First-principles data

formula	space group	functional	remark	result
Sr2RuNbO6	C2/m, No. 12	SevenNet-0 (machine-learned potential)	-	volume of the unit cell (Z = 2) 260.1 Å³
Pd2NiGe4	R-3m, No. 166	PET-OMat-S (machine-learned potential)	-	unit-cell volume (hexagonal axes, 21 atoms) 356.4 Å³; volume per atom 16.97 Å³
CaScHf3N5	P63mc, No. 186	r²SCAN	-	cell volume 243.4 Å³; number of atoms in the cell 20
Si2TeS3	C2, No. 5	DFT-LDA	-	cell volume 284.6 Å³; number of formula units Z 2
Ga2AlP3	Imm2, No. 44	GGA-PBE	-	volume of the conventional unit cell (Z = 2) 250.6 Å³
MoRu6Al5	Cmmm, No. 65	r²SCAN	-	unit cell volume (24 atoms) 324.5 Å³
ScTiFe4	F-43m, No. 216	AM05	doubtful	cell volume V (Z = 4) 307.6 Å³
Ti3V2Si3	P63/mcm	r²SCAN	-	unit cell volume (Z = 2) 228.6 Å³; volume per atom 14.29 Å³
In2SeS	R3m	HSE	-	unit cell volume (hexagonal axes) 367.2 Å³; number of formula units Z 3
GeSi7	R3m, No. 160	GFN1-xTB (tight binding)	-	cell volume (hexagonal axes) 533.6 Å³; number of formula units Z 3; volume per atom 22.23 Å³
B20 PtAl	P213	SCAN	-	conventional cell volume (Z = 4) 112.9 Å³
Sr2SnS5	P21212	r²SCAN	-	unit cell volume (64 atoms) 1548 Å³; volume per atom 24.18 Å³
Fr2AgCl6	Fm-3m, No. 225	r²SCAN	-	unit-cell volume 1129 Å³; number of formula units Z 4
Rb2TeF4Br2	I4/mmm, No. 139	GGA-PBEsol	-	unit cell volume 495.7 Å³; number of atoms in the cell 18
Ca4Bi2O	I4/mmm	optB88-vdW	-	volume of the unit cell 377.8 Å³; number of atoms in the cell 14
YTeI	Pmmn, No. 59	PET-OMAD-S+D3(BJ) (machine-learned potential)	-	volume of the conventional unit cell 203.4 Å³; number of formula units Z 2
NiAgIn4	P4/mmm, No. 123	LAK	-	unit-cell volume (6 atoms) 141.3 Å³
LiNdSe2	I41/amd, No. 141	r2SCAN+rVV10	-	unit cell volume 401.1 Å³; number of formula units Z 4; volume per atom 25.07 Å³
CuGe2SeTe2	Imm2, No. 44	GGA-PBEsol	doubtful: it relaxed to a cell whose proportions differ from the given one's by over 8%	unit cell volume 283.1 Å³; number of formula units Z 2; volume per atom 23.59 Å³
CdTe	-	GGA-PBEsol	-	conventional cell volume 274.9 Å³; number of atoms in the cell 8
InAl7N2As6	Pmm2	PET-OMAD-S (machine-learned potential)	-	conventional cell volume (16 atoms) 314.7 Å³
KBrO3	R3m	PET-OMat-S (machine-learned potential)	-	volume of the conventional unit cell (hexagonal axes) 284.0 Å³; number of formula units Z 3
TlCdCl3	Pnma, No. 62	r²SCAN	-	cell volume V (20 atoms) 533.6 Å³
Zr2Mo	Fmmm, No. 69	SevenNet-0 (machine-learned potential)	-	unit cell volume (Z = 4) 244.9 Å³